r²SCAN gives Cd2Nb2O7 in I41md a ΔE_f of -2.35 eV/atom.